Calculated properties

PBE predicts that tetragonal InAlO3 in I4/mcm, tetragonal has a cell volume V of 205.4 Å³ and a number of atoms in the cell of 20. r2SCAN predicts that TaMnSi2 in Pbam has a unit cell volume (Z = 12) of 640.3 Å³. HSE06+D3 predicts that SbAs in R3m has a volume of the conventional unit cell (hexagonal axes) of 144.5 Å³ and a number of formula units Z of 3. r2SCAN+U gives Ba10PtV6O24 in P-3 a unit cell volume (41 atoms) of 748.7 Å³ and a volume per atom of 18.26 Å³.